{"compound": "ordered ZnSe₀.₂₅S₀.₇₅", "space_group": "P4̄3m", "system": "Se on the Zn site", "method": "r2SCAN with HSE06 band edges", "double acceptor level (2-/-) above Ev [eV]": 2.21, "double acceptor level (2-/-) below Ec [eV]": 0.82}
{"compound": "SrMg2N2", "space_group": "P-3m1", "system": "Fe on Mg's site", "method": "DFT-HSE06", "donor level (0/+) above Ev [eV]": 1.69, "donor level (0/+) below Ec [eV]": 1.22}
{"compound": "monoclinic HfO₂", "space_group": "P2₁/c", "system": "Al–Sr defect pair (Al_Hf–Sr_Hf)", "method": "DFT-HSE06", "remark": "the host may rearrange around Al_Hf–Sr_Hf(-1)", "transition level (3-/-) above Ev [eV]": 2.00, "transition level (3-/-) below Ec [eV]": 3.68}
{"compound": "AgAlSiSe4", "space_group": "I-4", "system": "Se on Si's site", "method": "r2SCAN+rVV10 with HSE06 band edges", "remark": "further charges may be stable", "acceptor level (-/0) above Ev [eV]": 1.64, "acceptor level (-/0) below Ec [eV]": 1.30, "double acceptor level (2-/-) above Ev [eV]": 2.12, "double acceptor level (2-/-) below Ec [eV]": 0.81, "triple acceptor level (3-/2-) above Ev [eV]": 2.88, "triple acceptor level (3-/2-) below Ec [eV]": 0.05}
{"compound": "sinoite (Si₂N₂O)", "system": "F–vacancy defect pair (F_O–V_Si)", "method": "DFT-HSE06", "remark": "the host may rearrange around F_O–v_Si(0)", "acceptor level (-/0) above Ev [eV]": 2.55, "acceptor level (-/0) below Ec [eV]": 4.06}
{"compound": "α-Al2O3", "space_group": "R-3c", "system": "La on Al's site next to Mg on Al's site", "method": "DFT-HSE06", "remark": "the host may rearrange around La_Al–Mg_Al(+1)", "double donor level (+/2+) above Ev [eV]": 0.24, "double donor level (+/2+) below Ec [eV]": 7.87, "donor level (0/+) above Ev [eV]": 0.66, "donor level (0/+) below Ec [eV]": 7.45}
{"compound": "KScO2", "space_group": "R-3m", "system": "interstitial H", "method": "r2SCAN with HSE06 band edges", "transition level (-/+) above Ev [eV]": 3.77, "transition level (-/+) below Ec [eV]": 1.59}
{"compound": "CaCdSn2Se4", "space_group": "P2/m", "system": "Li on Cd's site", "method": "DFT-HSE06", "acceptor level (-/0) above Ev [eV]": 0.00, "acceptor level (-/0) below Ec [eV]": 0.27}